Within r2SCAN+rVV10, C17H11NdO11 (P-1) (remark: 4f levels left out) is found to have an E_above_hull of 184 meV atom⁻¹ and a crystal density of 2.27 g/cm³.
A vacancy on the Zr sublattice in ordered Hf0.5Zr0.5O2 (Pc) (atomically ordered alloy) was studied in DFT-r2SCAN (remark: v_Zr can rearrange into a lower defect), where its metastable (-2/-3) CTL above the VBM equals 1.13 eV and its metastable (-3/-4) CTL above the VBM equals 1.04 eV.
Within DFT-r2SCAN, GaGd3O (Pm-3m) is found to have a plasma energy of 2.30 eV, a Fermi-surface rms average of v_F of 3.18 ×10⁵ m/s and a resistivity–mean free path product (ρλ) of 31.7 ×10⁻¹⁶ Ω m².
Within PBEsol+DMFT, BaNbB4 (P6/mmm) is found to have a maximum dynamically screened moment of a d shell in the paramagnetic state of 0.088 μ_B, a largest instantaneous d-electron local moment of 1.666 μ_B and a quasiparticle mass enhancement of 1.026.
Zn11PdHf (C2/m) was studied in DFT-r2SCAN, where its absorptive part of the interband relative permittivity at 0.5 eV equals 80, its absorptive part of the interband relative permittivity at 0.75 eV equals 68, its absorptive part of the interband relative permittivity at 1 eV equals 45, its absorptive part of the interband relative permittivity at 1.25 eV equals 31, its absorptive part of the interband relative permittivity at 1.5 eV equals 24 and its absorptive part of the interband relative permittivity at 2 eV equals 21.
Cr(110) deposited on ZrSiO4(101) was studied in r2SCAN+rVV10 with HSE06 band edges, where its electron injection barrier equals 2.23 eV.
Within r2SCAN+rVV10 shifted to the HSE06 gap, Sc2Se5O13 (P-1) is found to have a refractive index (589 nm, 38° from c) of 2.00, a refractive index at 589 nm in a direction 28° from the b axis of 2.08 and a principal refractive index at 589 nm (41° from a) of 2.11.
PtCo6Y12 (Im-3) was studied in DFT-r2SCAN, where its Fermi-level DOS projected onto Y 4d orbitals (per eV per Y atom) equals 0.75, its Fermi-level DOS projected onto Co 3d orbitals (per eV per Co atom) equals 0.63 and its Fermi-level DOS projected onto Pt 5d orbitals (per eV per Pt atom) equals 0.094.